At the DFT (r2SCAN) level, BaCuP [P-6m2] shows a volume of the conventional unit cell of 69.69 Å³ and a number of atoms in the cell of 3. According to DFT-PBE, MgZnO2 [C2/m] has a volume of the conventional unit cell (24 atoms) of 237.4 Å³ and a volume per atom of 9.893 Å³. At the hybrid DFT (HSE06) level, Cu2SnSeS2 [Cmc2_1] shows a volume of the conventional unit cell (24 atoms) of 514.3 Å³. At the Stillinger-Weber (force field) level, Cd4SSe2Te [P-4m2] shows a volume of the conventional unit cell of 227.2 Å³ and a number of atoms in the cell of 8. According to DFT (r2SCAN), SrPt2In7 [I4/mmm] has a volume of the conventional unit cell (Z = 2) of 492.2 Å³. At the DFT-PBE level, MoRu11 [R32] shows a volume of the conventional unit cell (hexagonal axes, 36 atoms) of 499.7 Å³. At the DFT-PBE level, cubic perovskite BaVO3 shows a volume of the conventional unit cell of 61.55 Å³, a number of formula units Z of 1 and a volume per atom of 12.31 Å³. At the DFT-PBEsol level, La5Bi3 [P6_3/mcm] shows a volume of the conventional unit cell of 528.0 Å³, a number of formula units Z of 2 and a volume per atom of 33.00 Å³. According to DFT (r2SCAN), GdLuCu2O2Te2 [P4mm] has a volume of the conventional unit cell (Z = 1) of 147.7 Å³. According to DFT (r2SCAN), GdMgCo4 [F-43m] has a volume of the conventional unit cell (24 atoms) of 347.8 Å³ and a volume per atom of 14.49 Å³. At the PBE+U level, KNi2O3 [C2/m] shows a volume of the conventional unit cell (Z = 4) of 376.6 Å³. According to DFT-PBEsol, W3VC4 [Cmm2] has a volume of the conventional unit cell of 159.8 Å³ and a number of atoms in the cell of 16. At the DFT (r2SCAN) level, Mg4B6O12(O2) [Fmm2] shows a volume of the conventional unit cell of 873.6 Å³ and a number of formula units Z of 4. According to r²SCANh, Li16Tl15Zn16NiS32 [P1] has a volume of the conventional unit cell (Z = 1) of 1669 Å³. At the PET-OMat-S (machine-learned potential) level, YZrPt4 [F-43m] shows a volume of the conventional unit cell of 439.1 Å³ and a number of formula units Z of 4. According to hybrid DFT (HSE06), Cs2LiGaF6 [Fm-3m] has a volume of the conventional unit cell (Z = 4) of 634.2 Å³ and a volume per atom of 15.85 Å³. According to DFT (r2SCAN), Hg2Be2S3Te [Cm] has a volume of the conventional unit cell of 349.7 Å³, a number of formula units Z of 2 and a volume per atom of 21.85 Å³. At the DFT (r2SCAN) level, Na4RuN3 [Cc] shows a volume of the conventional unit cell (32 atoms) of 510.1 Å³. According to PET-OMat-S (machine-learned potential), Sc2In3AlN6 [Cm] has a volume of the conventional unit cell of 283.0 Å³, a number of formula units Z of 2 and a volume per atom of 11.79 Å³. At the DFT (r2SCAN) level, LiMgPdSn-type CrFeCoAl shows a volume of the conventional unit cell (16 atoms) of 189.1 Å³. At the DFT-PBE level, LiInTe2 [P-4m2] shows a volume of the conventional unit cell of 135.0 Å³ and a number of atoms in the cell of 4. At the r²SCAN+U level, InV3O9 [P2_1/m] shows a volume of the conventional unit cell (26 atoms) of 326.0 Å³. According to DFT-PBEsol, AlSiSbN4 [R3] has a volume of the conventional unit cell (hexagonal axes, Z = 3) of 353.5 Å³. According to DFT (r2SCAN), Sr2ZrTcO6 [P4/mmm] has a volume of the conventional unit cell of 133.7 Å³ and a number of formula units Z of 1. At the PET-MAD-S 1.6 (machine-learned potential) level, Pb4SnS4Se [I4mm] shows a volume of the conventional unit cell (20 atoms) of 541.5 Å³. At the AM05 level, NaTl2NbSe4 [I-42m] shows a volume of the conventional unit cell of 464.4 Å³ and a number of formula units Z of 2. According to DFT (r2SCAN), Ti2Nb2Si3 [R-3m] has a volume of the conventional unit cell (hexagonal axes) of 357.4 Å³ and a number of formula units Z of 3. According to r²SCAN+rVV10, MnCo2Sn [Fm-3m] has a volume of the conventional unit cell of 209.0 Å³, a number of formula units Z of 4 and a volume per atom of 13.06 Å³. At the PET-OMat-S (machine-learned potential) level, inverse Heusler Mn2CoSi [F-43m] shows a volume of the conventional unit cell of 178.4 Å³ and a number of formula units Z of 4. According to PBE+D3, BaGeO2S [P4/mmm] has a volume of the conventional unit cell of 82.57 Å³, a number of formula units Z of 1 and a volume per atom of 16.51 Å³. At the PET-OMAD-S (machine-learned potential) level, Mo2SiGe [Pmmm] shows a volume of the conventional unit cell of 58.47 Å³, a number of formula units Z of 1 and a volume per atom of 14.62 Å³. According to DFT-PBE, InGa2Al2As5 [R3m] has a volume of the conventional unit cell (hexagonal axes) of 743.6 Å³ and a number of formula units Z of 3.